| Compound | Symmetry | System | Functional | Remark | Result |
|---|---|---|---|---|---|
| SrMo$_{3}$(BO$_{3}$)$_{4}$ | P1 | - | HSE06 | - | theoretical direct band gap 1.12 eV |
| intermetallic MnFe$_{4}$Zn | P$\bar{3}$m1 | - | r2SCAN | - | d ln M/d ln V 0.83; K 129 GPa |
| amorphous Si72Ca28 oxynitride with 67% N | - | - | r²SCAN+rVV10 | a learned potential made the glass | ρ 2.939 g/cm3; Young's modulus of elasticity 142.927 GPa; average cation coordination 4.656; average bond length d$_{avg}$ 2.009 Å; energy of formation -1.827 eV per atom |
| SrTeS3 | P212121, No. 19 | - | r²SCAN+rVV10 shifted to the HSE06 gap | - | theoretical absorption edge offset above E$_{g}$ 0.59 eV; absorption threshold for vertical transitions at α = 10 μm⁻¹ 3.00 eV; direct contribution to the absorption coefficient at 589 nm 0.00 per μm; photovoltaic efficiency limit of a 0.5 μm film from direct optical transitions 7.4 % |
| thallium calcium manganese bromide TlCaMnBr$_{6}$ | P$\bar{3}$ | - | r²SCAN+U+rVV10 | - | hole effective mass in the ab plane 2.0 m0; c-axis hole effective mass 2.7 m0 |
| Rh4CuAl3 | Pmmm | - | r2SCAN | - | lattice parameter a 2.971 Å; length of lattice vector b 4.194 Å; c 8.389 Å; mass density 8.834 g/cm3; average nearest-neighbour interatomic distance 2.542 Å; average distance from Rh to its 8 nearest neighbors 2.570 Å |
| platinum aluminum silicide Pt$_{2}$AlSi | P2$_{1}$/m | - | r2SCAN | - | unscreened free-carrier plasma energy ħω_p 6.69 eV; minimum principal-axis bare plasma energy ħω_p,min 5.56 eV; ħω of the lowest plasmon 19.36 eV; plasmonic quality factor −ε$_{1}$/ε$_{2}$ at 633 nm 0.62; solar absorptivity of the opaque material 36 %; T$_{vis}$ of a 10 nm film 41 % |
| manganese phosphide Mn$_{3}$P$_{4}$ | C2/m | - | r2SCAN | - | d ln M/d ln V 1.94; K 86.9 GPa |
| Gd$_{2}$W$_{3}$O$_{12}$ (gadolinium tungstate) | P2$_{1}$3 | - | r2SCAN | without LO-TO splitting | highest optical phonon frequency at Γ 1010 cm^-1 |
| intermetallic La$_{2}$Pd$_{4}$Cu$_{3}$ | Cmce | - | r2SCAN | - | main component V$_{zz}$ of the EFG tensor at La -2.21 ×10²¹ V/m²; La-site field-gradient asymmetry parameter 0.42; absolute value of the nuclear quadrupole coupling constant of lanthanum 11.0 MHz; La NQR frequency ν$_{NQR}$ (highest line) 2.32 MHz |
| intermetallic CaLaNi$_{2}$Al$_{4}$ | Amm2 | - | r2SCAN | - | unscreened free-carrier plasma energy ħω_p 3.59 eV; minimum principal-axis bare plasma energy ħω_p,min 3.23 eV; ħω of the lowest plasmon 13.69 eV; solar absorptivity of the opaque material 43 %; T$_{vis}$ of a 10 nm film 26 %; energy width ΔE of the hyperbolic window 0.00 eV |
| Mo2WSe6 | Cm | at 1 GPa | rVV10 | - | lowest zone-center optical phonon frequency (negative if imaginary) 107.4 cm^-1 |
| C10H11MnO3 | P21/m | - | r²SCAN+rVV10 | - | elastic constant C$_{46}$ -0.3 GPa |
| yttrium scandium indium nitride YSc$_{2}$In$_{3}$N$_{6}$ | Pmm2 | neutral V$_{\mathrm{In}}$ defect (site 3 of 3), 24-site supercell, all Δμ = 0 relative to the elemental phases | PBEsol | doubtful | formation enthalpy 4.21 eV |
| D0a MoNi$_{3}$ | - | - | PET-OMat-S (machine-learned potential) | - | bulk modulus B$_{0}$ 226 GPa |
| ZnP$_{2}$ (zinc diphosphide) | Pna2$_{1}$ | at T = 600 K | r2SCAN | - | lattice thermal conductivity (κ$_{l}$) along [100] 9.1 W/(m·K); LTC along the b-axis 9.2 W/(m·K); κ$_{lat}$ (c axis) 9.7 W/(m·K) |
| cesium zinc chromium sulfide Cs$_{2}$ZnCrS$_{4}$ | Fddd | - | r²SCAN+rVV10 | - | electron band mass 6.70 m0 |
| Rb2Hg2PdI8 | C2/m | - | DD-r²SCANH with spin-orbit coupling | - | lowest direct band-to-band transition energy minus band gap in DD-r2SCANH 0.24 eV |
| rubidium lithium titanium fluoride RbLiTiF$_{6}$ | P312 | - | r2SCAN | - | E$_{form}$ -3.53 eV per atom |
| Sr4Zn2GaSi5 | P-6m2 | - | r2SCAN | - | imaginary part of the interband dielectric function at 0.5 eV 17; imaginary part of the interband dielectric function at 0.75 eV 8.0; imaginary part of the interband dielectric function at 1 eV 8.5; imaginary part of the interband dielectric function at 1.25 eV 14; imaginary part of the interband dielectric function at 1.5 eV 10; imaginary part of the interband dielectric function at 2 eV 8.6 |
| C$_{4}$H$_{4}$BrN$_{2}$NaO$_{3}$ | C2/c | - | r²SCAN+rVV10 | - | rigidity modulus 11.0 GPa; Young's modulus of elasticity 28.5 GPa; Poisson ratio 0.30; mass density 2.27 g/cm3; K 21.3 GPa; universal anisotropy index A^U 1.4 |
| BaSiH$_{6}$ | R$\bar{3}$m | - | r2SCAN | - | energy above the ground-state hull 18 meV atom⁻¹; crystal binding energy relative to isolated atoms 2.89 eV per atom; mass density 3.19 g/cm3 |
| RaSiO$_{3}$ | P6$_{3}$/mmc | - | r2SCAN | - | E$_{form}$ -2.99 eV per atom |
| ruthenium germanide Ru$_{2}$Ge$_{3}$ | P$\bar{4}$c2 | (001) plane strained biaxially by +3% | PBEsol | - | E$_{strain}$ 26.89 meV atom⁻¹; average in-plane stress (tensile positive) 9.184 GPa |
| strontium palladium gold germanide Sr$_{2}$PdAu$_{4}$Ge$_{3}$ | P$\bar{4}$m2 | - | r2SCAN | - | imaginary part of the interband dielectric function at 3 eV 7.3; imaginary part of the interband dielectric function at 5 eV 6.6 |
| SrCoF4 | I41/a | - | r²SCAN+U shifted to the HSE06 gap | - | absorption threshold for vertical transitions at α = 1 μm⁻¹ 5.67 eV; theoretical absorption edge offset above E$_{g}$ 0.01 eV; absorption threshold for vertical transitions at α = 10 μm⁻¹ 8.25 eV; direct contribution to the absorption coefficient at 589 nm 0.00 per μm; photovoltaic efficiency limit of a 0.5 μm film from direct optical transitions 0.0 % |
| YNiZnSi2 | I-4m2 | - | r2SCAN | - | lattice parameter a 3.944 Å; c 10.06 Å; mass density 5.712 g/cm3; average nearest-neighbour interatomic distance 2.501 Å |
| intermetallic Ta$_{11}$W | Cmmm | - | r2SCAN | - | elastic constant C$_{11}$ 306 GPa; elastic constant C$_{12}$ 155 GPa; elastic constant C$_{13}$ 170 GPa; elastic constant C$_{22}$ 305 GPa; elastic constant C$_{23}$ 168 GPa; elastic constant C$_{33}$ 289 GPa |
| a-Se$_{56}$Si$_{26}$S$_{13}$Ge$_{5}$ | - | - | r²SCAN+rVV10 | a learned potential made the glass; this method failed its lab check; its conductivities tend to be low | Allen–Feldman thermal conductivity κ$_{AF}$ at 300 K 0.157 W/(m·K); thermal diffusivity coefficient at 300 K 0.131 mm²/s |
| C$_{24}$H$_{34}$CoN$_{2}$O$_{10}$ | P$\bar{1}$ | - | r²SCAN+rVV10 shifted to the HSE06 gap | - | n (λ = 589 nm, E at 41° to a) 1.53; principal refractive index at 589 nm (36° from b) 1.66; refractive index n for 589 nm light polarised at 46° to the c axis 1.69 |
| AgBe2AlTe4 | Pmn21, No. 31 | - | an optimally tuned hybrid with spin-orbit coupling | - | theoretical band gap 2.59 eV |
| SbAsTe3 | Pnma | - | HSE06 | - | theoretical band gap 0.72 eV |